DFT results

We ran DFT (r2SCAN) on rhombohedral Sc8PTe4Se3 (R-3m) and found that its shear elastic modulus is 43.8 GPa, its elastic modulus (E) is 110 GPa, its Poisson ratio (ν) is 0.26, its density is 5.21 g/cm³, its bulk modulus under hydrostatic loading is 76.7 GPa and its universal anisotropy factor AU is 0.85.
We ran DFT (r2SCAN) on Sr3Mg2Cu4 (C2/m) and found that its shear elastic modulus is 14.9 GPa, its elastic modulus (E) is 39.5 GPa, its Poisson ratio (ν) is 0.32, its density is 4.21 g/cm³, its bulk modulus under hydrostatic loading is 36.5 GPa and its universal anisotropy factor AU is 0.97.
When orthorhombic GdOsB4 (Pbam) is calculated with DFT (r2SCAN), the shear elastic modulus is 193 GPa, the elastic modulus (E) is 457 GPa, the Poisson ratio (ν) is 0.18, the density is 10.5 g/cm³, the bulk modulus under hydrostatic loading is 240 GPa and the universal anisotropy factor AU is 0.04.
We ran DFT (r2SCAN) on Fe8Zn (I4/mmm) and found that its shear elastic modulus is 55.4 GPa, its elastic modulus (E) is 149 GPa, its Poisson ratio (ν) is 0.35, its density is 7.92 g/cm³, its bulk modulus under hydrostatic loading is 163 GPa and its universal anisotropy factor AU is 3.2.